Computed values

caledonite (Pb5Cu2(CO3)(SO4)3(OH)6) by r²SCAN+rVV10 -> energy above the convex hull 6 meV per atom, cohesion energy 4.40 eV atom⁻¹, density 5.81 g cm⁻³, spin-orbit-corrected formation energy per atom -1.342 eV atom⁻¹ [lab value: density 5.76 g/cm³ (caledonite, measured specific gravity)]
BaCa3Mg (Pm-3m) by DFT-r2SCAN -> density of electronic states at εF 0.98 per eV per atom